Tb7MnBr12 in R-3 / r²SCAN+rVV10 / average Tb vibrational frequency ω_av 105 cm-1 / average Mn vibrational frequency ω_av 201 cm-1 / average Br vibrational frequency ω_av 102 cm-1
AgCuIn2Sn2S8 in Imm2 / r2SCAN / average Ag vibrational frequency ω_av 86 cm-1 / average Cu vibrational frequency ω_av 88 cm-1 / average In vibrational frequency ω_av 119 cm-1 / average Sn vibrational frequency ω_av 132 cm-1 / average S vibrational frequency ω_av 250 cm-1
orthorhombic Al₂CuIr in Cmme / r2SCAN / average Ir vibrational frequency ω_av 126 cm-1 / average Cu vibrational frequency ω_av 164 cm-1 / average Al vibrational frequency ω_av 314 cm-1
rhombohedral Mn₂O₆Sr₃ in R3̄c / r²SCAN+U / average Sr vibrational frequency ω_av 152 cm-1 / average Mn vibrational frequency ω_av 265 cm-1 / average O vibrational frequency ω_av 388 cm-1
HgZn2Te3 in Cc / r²SCAN+rVV10 / average Hg vibrational frequency ω_av 62 cm-1 / average Zn vibrational frequency ω_av 137 cm-1 / average Te vibrational frequency ω_av 115 cm-1
orthorhombic Bi₂CrO₆ in Aea2 / r2SCAN / average Bi vibrational frequency ω_av 90 cm-1 / average Cr vibrational frequency ω_av 427 cm-1 / average O vibrational frequency ω_av 386 cm-1
orthorhombic CuScSe₄Zr in Imma / r2SCAN / arithmetic mean of the phonon frequencies 151 cm-1 / θ_D (from mean phonon frequency) 290 K / widest gap in the phonon density of states 0 cm-1 / zero-point energy correction 28.1 meV per atom / specific heat c_v at 298 K 0.322 J g⁻¹ K⁻¹
rhombohedral ordered Hg₀.₅Cd₀.₅Se₀.₅S₀.₅ in R3m / r²SCAN+rVV10 / average Hg vibrational frequency ω_av 58 cm-1 / average Cd vibrational frequency ω_av 95 cm-1 / average Se vibrational frequency ω_av 150 cm-1 / average S vibrational frequency ω_av 240 cm-1
tetragonal AgB₂O₄ in I4̄2d / r2SCAN / average Ag vibrational frequency ω_av 157 cm-1 / average B vibrational frequency ω_av 823 cm-1 / average O vibrational frequency ω_av 582 cm-1
Ag3VSeS3 in R3m / r²SCAN+rVV10 / average Ag vibrational frequency ω_av 87 cm-1 / average V vibrational frequency ω_av 279 cm-1 / average Se vibrational frequency ω_av 152 cm-1 / average S vibrational frequency ω_av 265 cm-1
triclinic Gd₂O₁₄S₂Te₂Zn in P1̄ / r2SCAN / average Gd vibrational frequency ω_av 130 cm-1 / average Zn vibrational frequency ω_av 176 cm-1 / average Te vibrational frequency ω_av 186 cm-1 / average S vibrational frequency ω_av 684 cm-1 / average O vibrational frequency ω_av 472 cm-1
orthorhombic iron disilicide (FeSi₂) in Cmce / r2SCAN / average Fe vibrational frequency ω_av 293 cm-1 / average Si vibrational frequency ω_av 361 cm-1
tetradymite-type Sb2Te2Se in R-3m / r²SCAN+rVV10 / average Sb vibrational frequency ω_av 92 cm-1 / average Te vibrational frequency ω_av 93 cm-1 / average Se vibrational frequency ω_av 108 cm-1
orthorhombic C₈H₈Cl₂N₄Zn in Ccce / r²SCAN+rVV10 / average Zn vibrational frequency ω_av 150 cm-1 / average C vibrational frequency ω_av 857 cm-1 / average N vibrational frequency ω_av 727 cm-1 / average H vibrational frequency ω_av 1680 cm-1 / average Cl vibrational frequency ω_av 141 cm-1
Y6AsO12 in R-3 / r2SCAN / average Y vibrational frequency ω_av 173 cm-1 / average As vibrational frequency ω_av 276 cm-1 / average O vibrational frequency ω_av 404 cm-1
monoclinic Cu₂NiO₂ in C2/c / r²SCAN+U / average Cu vibrational frequency ω_av 162 cm-1 / average Ni vibrational frequency ω_av 206 cm-1 / average O vibrational frequency ω_av 477 cm-1
hexagonal LaAu₃(CN)₆·3H₂O in P6₃/mcm / r²SCAN+rVV10 / average La vibrational frequency ω_av 135 cm-1 / average Au vibrational frequency ω_av 83 cm-1 / average C vibrational frequency ω_av 698 cm-1 / average O vibrational frequency ω_av 380 cm-1 / average N vibrational frequency ω_av 542 cm-1 / average H vibrational frequency ω_av 1621 cm-1
orthorhombic Er₃GaS₆ in Cmc2₁ / r2SCAN / average Er vibrational frequency ω_av 104 cm-1 / average Ga vibrational frequency ω_av 185 cm-1 / average S vibrational frequency ω_av 248 cm-1
triclinic P₂S₆V in P1 / r²SCAN+rVV10 / average V vibrational frequency ω_av 213 cm-1 / average P vibrational frequency ω_av 403 cm-1 / average S vibrational frequency ω_av 245 cm-1
tetragonal BeCN₂ in I4̄2d / r2SCAN / average Be vibrational frequency ω_av 579 cm-1 / average C vibrational frequency ω_av 902 cm-1 / average N vibrational frequency ω_av 653 cm-1
ZrTeSe4 in P2/m / r²SCAN+rVV10 / average Zr vibrational frequency ω_av 137 cm-1 / average Te vibrational frequency ω_av 106 cm-1 / average Se vibrational frequency ω_av 134 cm-1
Ir3S8 in R-3 / r2SCAN / average Ir vibrational frequency ω_av 153 cm-1 / average S vibrational frequency ω_av 319 cm-1
orthorhombic zinc tellurite (ZnTeO₃) in Pbca / r2SCAN / average Zn vibrational frequency ω_av 173 cm-1 / average Te vibrational frequency ω_av 183 cm-1 / average O vibrational frequency ω_av 421 cm-1
tetragonal Ge₃Ta₅ in I4/mcm / r2SCAN / average Ta vibrational frequency ω_av 134 cm-1 / average Ge vibrational frequency ω_av 223 cm-1
tetragonal Ag₂BeSiTe₄ in I4̄ / r²SCAN+rVV10 / average Ag vibrational frequency ω_av 81 cm-1 / average Be vibrational frequency ω_av 417 cm-1 / average Si vibrational frequency ω_av 315 cm-1 / average Te vibrational frequency ω_av 112 cm-1
cubic AgCr₄MnSe₈ in F4̄3m / r2SCAN / average Ag vibrational frequency ω_av 99 cm-1 / average Mn vibrational frequency ω_av 169 cm-1 / average Cr vibrational frequency ω_av 207 cm-1 / average Se vibrational frequency ω_av 152 cm-1
triclinic MgO₁₀V₄ in P1̄ / r²SCAN+U / average Mg vibrational frequency ω_av 312 cm-1 / average V vibrational frequency ω_av 361 cm-1 / average O vibrational frequency ω_av 448 cm-1
tetragonal PPd₅Zn in P4/mmm / r2SCAN / average Pd vibrational frequency ω_av 141 cm-1 / average Zn vibrational frequency ω_av 126 cm-1 / average P vibrational frequency ω_av 283 cm-1
Ca2FeTaO6 in P21/c / r²SCAN+U / average Ca vibrational frequency ω_av 211 cm-1 / average Fe vibrational frequency ω_av 248 cm-1 / average Ta vibrational frequency ω_av 180 cm-1 / average O vibrational frequency ω_av 421 cm-1
rhombohedral ordered ZnSe₀.₇₅S₀.₂₅ in R3m / r2SCAN / average Zn vibrational frequency ω_av 147 cm-1 / average Se vibrational frequency ω_av 165 cm-1 / average S vibrational frequency ω_av 258 cm-1
tetragonal Ge₂Pd₂Tb in I4/mmm / r2SCAN / average Tb vibrational frequency ω_av 83 cm-1 / average Pd vibrational frequency ω_av 118 cm-1 / average Ge vibrational frequency ω_av 175 cm-1
orthorhombic CoGaInO₄ in Imma / r²SCAN+U / average Co vibrational frequency ω_av 209 cm-1 / average In vibrational frequency ω_av 185 cm-1 / average Ga vibrational frequency ω_av 239 cm-1 / average O vibrational frequency ω_av 446 cm-1